TaNbPd4 in C2/m
functional: mBEEF
volume: 15.3 Å³/atom

Zr₃Fe₂₀B₆ in Fm-3m, no. 225
functional: r2SCAN meta-GGA
states at the Fermi level per eV per atom of its element (Zr 4d): 0.54
states at the Fermi level per eV per atom of its element (Fe 3d): 0.58
states at the Fermi level per eV per atom of its element (B 2p): 0.16

Cs₂La₂CeS₆ in C2/m, no. 12
functional: r²SCAN+rVV10
energy above hull: 42 meV/atom
cohesive energy: 5.12 eV/atom
density: 3.88 g/cm³

rutile MgF2 in P42/mnm, Cl on F's site, in the growth that favours it most
functional: r²SCAN with HSE06 band edges
formation energy with Fermi level in mid gap: 1.30 eV

CaZnSi₂N₄ in I-4, no. 82
functional: r²SCAN shifted to the HSE06 gap
refractive index at long wavelengths: 2.14
electronic permittivity: 4.57
refractive index at 589 nm: 2.19
birefringence at long wavelengths: 0.038
birefringence at 589 nm: 0.038
Abbe number: 33

LiInGa2F8 in P-3
functional: HSE06 hybrid DFT
calculated band gap: 4.77 eV

Pt5Cd3 in P4/mmm
functional: r2SCAN meta-GGA
shear modulus: 51 GPa
Young's modulus: 140 GPa

Hf9AlSi4 in Fmmm
functional: r2SCAN meta-GGA
energy above competing phases: 35 meV/atom
states at Fermi level: 0.37 per eV per atom